DFT results

BaSiO3 (P212121) by HSE -> calculated least direct gap 6.60 eV
NaSrSb (F-43m, cubic) by HSE -> calculated least direct gap 2.23 eV
BeCO3 (R3c, rhombohedral) by HSE -> calculated least direct gap 7.13 eV
half-Heusler ZrCoBi by HSE -> calculated least direct gap 2.27 eV